{"formula": "tetragonal PdPb2", "sg": "I4/mcm, no. 140", "xc": "PBEsol", "volume of the unit cell [Å³]": 274.9, "number of atoms in the cell": 12}
{"formula": "triclinic NaLi2Ge3SeS5", "sg": "P-1, no. 2", "xc": "HSEsol", "volume of the unit cell [Å³]": 533.0, "number of atoms in the cell": 24}
{"formula": "rhombohedral Sr7CaMnTi7O24", "sg": "R3m, no. 160", "xc": "r2SCAN+U", "volume of the unit cell (hexagonal axes) [Å³]": 1412, "number of atoms in the cell": 120, "volume per atom [Å³]": 11.77}
{"formula": "SnGe3S2Se2", "sg": "R3m", "xc": "HSE12s", "remark": "doubtful: it relaxed to a cell whose proportions differ from the given one's by over 8%", "volume of the unit cell (hexagonal axes) [Å³]": 562.5, "number of atoms in the cell": 24}
{"formula": "monoclinic Cs3Nb2AsSe11", "sg": "Cc, no. 9", "xc": "r2SCAN-L", "volume of the unit cell [Å³]": 2224, "number of atoms in the cell": 68}
{"formula": "orthorhombic BaPbLaF7", "sg": "Imm2, no. 44", "xc": "r²SCAN", "volume of the unit cell (Z = 2) [Å³]": 319.4}
{"formula": "cubic IrCuGa2", "sg": "Fm-3m, no. 225", "xc": "r²SCAN", "volume of the unit cell (Z = 4) [Å³]": 218.6}
{"formula": "tetragonal Zr3ZnIn2", "sg": "P4/mmm, no. 123", "xc": "PET-OMat-S (machine-learned potential)", "volume of the unit cell (Z = 1) [Å³]": 126.0}
{"formula": "orthorhombic Mg6La4LiAg", "sg": "Fmm2, no. 42", "xc": "r²SCAN", "volume of the unit cell (48 atoms) [Å³]": 1314}
{"formula": "orthorhombic Fe2CoMnB2", "sg": "Fmm2, no. 42", "xc": "MACE-MPA-0 (machine-learned potential)", "volume of the unit cell [Å³]": 211.0, "number of atoms in the cell": 24}
{"formula": "chalcopyrite CuAlS2", "sg": "I-42d, no. 122", "xc": "HSEsol", "volume of the unit cell (Z = 4) [Å³]": 290.4, "volume per atom [Å³]": 18.15}
{"formula": "cubic MgIr2Al", "sg": "Fm-3m, no. 225", "xc": "r²SCAN", "volume of the unit cell (Z = 4) [Å³]": 222.2, "volume per atom [Å³]": 13.89}
{"formula": "BeHf4N5", "sg": "R3m", "xc": "r²SCAN", "volume of the unit cell (hexagonal axes) [Å³]": 336.3, "number of atoms in the cell": 30}
{"formula": "tetragonal MgZn2SeTe2", "sg": "I-4m2, no. 119", "xc": "HSE12", "volume of the unit cell (Z = 2) [Å³]": 339.6}
{"formula": "trigonal FeCoPtNi9", "sg": "P3m1, no. 156", "xc": "EAM (force field)", "volume of the unit cell [Å³]": 132.7, "number of atoms in the cell": 12, "volume per atom [Å³]": 11.06}
{"formula": "orthorhombic Pd6AsS", "sg": "Pmc21, no. 26", "xc": "HSEsol", "volume of the unit cell [Å³]": 241.8, "number of formula units Z": 2, "volume per atom [Å³]": 15.11}